DFT results

We ran DFT (r2SCAN) on CCaO₃ (space group P321, no. 150) (remark: signs depend on the cell's orientation) and found that its piezoelectric coefficient e11 is 0.10 C/m2 and its piezoelectric coefficient e14 is -0.25 C/m2.
We ran DFT (r2SCAN) on alpha-BiClO₃Se (remark: signs depend on the cell's orientation) and found that its piezoelectric coefficient e14 is 0.27 C/m2, its piezoelectric coefficient e25 is 0.24 C/m2 and its piezoelectric coefficient e36 is 0.29 C/m2.